First-principles data

crystal; space group; system; theory; frequency below which heat is carried (50%) [cm-1]; frequency below which heat is carried (90%) [cm-1]
CaMg5P4; P-3m1; at 300 K; r²SCAN; 90; 218
MnSiN2; Pna21; 300 K; r²SCAN; 75; 129
InSbO4; Cmmm; 600 K; r²SCAN; 99; 247
Ca2ZnN2 (calcium zinc nitride); I4/mmm; 600 K; r²SCAN; 103; 259
CaCuMg14O16; Pmmm; at 300 K; r²SCAN; 70; 246
YNbO4 (yttrium niobium oxide); P2/c; 600 K; r²SCAN; 91; 382
CsErZnSe3 (cesium erbium zinc selenide); Cmcm; 300 K; r2SCAN+rVV10; 40; 102
Ga2S3 (gallium sulfide); I41md; 600 K; r2SCAN+rVV10; 35; 140
Zr3GeO8; I-42m; 300 K; r²SCAN; 87; 291
KNd(SO4)2; P-1; 300 K; r²SCAN; 45; 193
SrGe2O5; P-1; 300 K; r²SCAN; 67; 247
NaSbO3; Fd-3m; at 300 K; r²SCAN; 74; 269
NaNbO2 (sodium niobium oxide); P63/mmc; 600 K; r²SCAN; 153; 289
Ni3PdSi4 (nickel palladium silicide); P21/m; 600 K; r²SCAN; 66; 138
intermetallic InBi; P4/nmm; 300 K; r2SCAN+rVV10; 26; 88
BaTaF7 (barium tantalum fluoride); Pa-3; 300 K; r²SCAN; 32; 117
CuCoSnS4 (copper cobalt tin sulfide); Imma; 300 K; r²SCAN; 46; 126
chalcopyrite InGaP2; I-42d; at 600 K; r²SCAN; 53; 102
CdS (cadmium sulfide); R3m; 300 K; r2SCAN+rVV10; 36; 72
BaTe2O6; Cmcm; 600 K; r²SCAN; 132; 512
K2LiBO3; C2; 300 K; r²SCAN; 55; 178
Ba3ScRhO6 (barium scandium rhodium oxide); R-3c; 600 K; r²SCAN; 64; 270
Sr3GdRhO6; R-3c; at 300 K; r²SCAN; 66; 165
monoclinic LiErO2; -; 600 K; r²SCAN; 56; 256
SrY2Si3O10; P-1; 600 K; r²SCAN; 64; 250
alpha-PbO; P4/nmm; at 300 K; r2SCAN+rVV10; 42; 285
pseudo-hollandite RbCr5Se8; -; 600 K; r²SCAN; 64; 142
Ba3AlSb3; Cmce; at 300 K; r2SCAN+rVV10; 27; 72
BiScO4 (bismuth scandium oxide); Cmmm; 600 K; r²SCAN; 82; 256
CuGa5S8 (copper gallium sulfide); P-42m; 300 K; r²SCAN; 42; 101
BaSm2O4 (barium samarium oxide); Pnma; 600 K; r²SCAN; 53; 133
ordered ZrTe0.5S1.5; C2/m; 300 K; r2SCAN+rVV10; 40; 108